* BaLaBS4 [C2/m]: r2SCAN lowest optical phonon at the zone centre (negative if imaginary) 63.49 cm⁻¹, mean electronic relative permittivity 5.172, long-wavelength refractive index (mean over directions) 2.274
* CoNiO2 [R-3m]: PBEsol lowest optical phonon at the zone centre (negative if imaginary) 189.6 cm⁻¹
* Al2BaGe2O8 [P-3]: PBEsol lowest optical phonon at the zone centre (negative if imaginary) 75.38 cm⁻¹, mean electronic relative permittivity 2.814, long-wavelength refractive index (mean over directions) 1.677, birefringence (extraordinary less ordinary index) 0.007
* Ga2Zn3Se6 [R3], +1% uniaxial strain parallel to [0001]: r2SCAN lowest optical phonon at the zone centre (negative if imaginary) 55.84 cm⁻¹, mean electronic relative permittivity 6.477, long-wavelength refractive index (mean over directions) 2.545
* BeSrSbH [P3m1], uniaxial ε_[0001] = +3%, ε⊥ = 0: r2SCAN lowest optical phonon at the zone centre (negative if imaginary) 113.4 cm⁻¹
* YGaH6 [R-3m], +1% biaxial strain in the (0001) plane: r2SCAN lowest optical phonon at the zone centre (negative if imaginary) -515.0 cm⁻¹
* Zn2MgSeTe2 [Imm2]: r2SCAN lowest optical phonon at the zone centre (negative if imaginary) 57.27 cm⁻¹, mean electronic relative permittivity 6.381, long-wavelength refractive index (mean over directions) 2.526
* SnNi [P63/mmc]: LDA lowest optical phonon at the zone centre (negative if imaginary) 141.3 cm⁻¹
* MgTe [R-3m]: r²SCAN+D3(BJ) lowest optical phonon at the zone centre (negative if imaginary) 63.04 cm⁻¹, mean lattice thermal conductivity at 300 K 7.357 W/(m K), lattice thermal conductivity across the c axis at 300 K 10.25 W/(m K), lattice thermal conductivity along the c axis at 300 K 1.573 W/(m K), mean lattice thermal conductivity at 300 K with a single isotope of each element 7.582 W/(m K)
* TiFe2Sn [Fm-3m], on the lattice of TiRu2Sn: PBEsol (remark: doubtful) lowest optical phonon at the zone centre (negative if imaginary) 136.3 cm⁻¹
* Sc2SbAsO6 [R3m]: HSE06 lowest optical phonon at the zone centre (negative if imaginary) 75.19 cm⁻¹
* B1 scandium mononitride, +1.5% uniaxial strain parallel to [111]: PET-MAD-S 1.6 (machine-learned potential) lowest optical phonon at the zone centre (negative if imaginary) 353.2 cm⁻¹
* Cu4AlGaS6 [Cm]: PET-OMAD-S (machine-learned potential) lowest optical phonon at the zone centre (negative if imaginary) 62.30 cm⁻¹
* YTaGa [P4/nmm]: HISS lowest optical phonon at the zone centre (negative if imaginary) 104.1 cm⁻¹
* Bi2MgCaRb2 [P-4m2]: r²SCAN+D3(BJ) lowest optical phonon at the zone centre (negative if imaginary) 52.59 cm⁻¹
* Cu5Ti [Cmmm]: MACE-MPA-0 (machine-learned potential) lowest optical phonon at the zone centre (negative if imaginary) 127.3 cm⁻¹
* AlGaO3 [P21/m], fixed ScAlO3 cell: LDA lowest optical phonon at the zone centre (negative if imaginary) 105.3 cm⁻¹
* Pb5MgSSe5 [P2/m], biaxially strained by +3% in the (001) plane: PBEsol lowest optical phonon at the zone centre (negative if imaginary) 22.06 cm⁻¹
* gamma-caesium lead iodide, biaxially strained by -1% in the (001) plane: HSE06 lowest optical phonon at the zone centre (negative if imaginary) 14.84 cm⁻¹
* CuAu3 [Pm-3m], -3% uniaxial strain parallel to [111]: PBEsol lowest optical phonon at the zone centre (negative if imaginary) 81.39 cm⁻¹
* InCuPt2 [Pmmm]: PBEsol lowest optical phonon at the zone centre (negative if imaginary) 83.02 cm⁻¹, electron-phonon coupling constant λ 0.137, electrons' mean free path at 300 K 31.11 nm
* YLiS2 [I41/amd], biaxially strained by -1.6% in the (001) plane: PBEsol lowest optical phonon at the zone centre (negative if imaginary) 106.1 cm⁻¹, mean electronic relative permittivity 6.368, long-wavelength refractive index (mean over directions) 2.523, birefringence (extraordinary less ordinary index) -0.082
* GaIn2P2Sb [I-4m2], pressurized to 2 GPa: r2SCAN lowest optical phonon at the zone centre (negative if imaginary) 42.92 cm⁻¹, mean lattice thermal conductivity at 300 K 11.86 W/(m K), lattice thermal conductivity across the c axis at 300 K 14.10 W/(m K), mean lattice thermal conductivity at 300 K with a single isotope of each element 11.97 W/(m K)
* ordered In0.5Al0.5Sb0.75As0.25 [P-4m2]: SevenNet-l3i5 (machine-learned potential) lowest optical phonon at the zone centre (negative if imaginary) 37.49 cm⁻¹